We ran SevenNet-0 (machine-learned potential) on IrYF6 (R-3, rhombohedral) and found that its unit cell volume (hexagonal axes, 24 atoms) is 384.1 Å³ and its volume per atom is 16.01 Å³.
When LuFe5P3 (Pnma, orthorhombic) is calculated with r2SCAN meta-GGA, the unit cell volume (36 atoms) is 466.9 Å³ and the volume per atom is 12.97 Å³.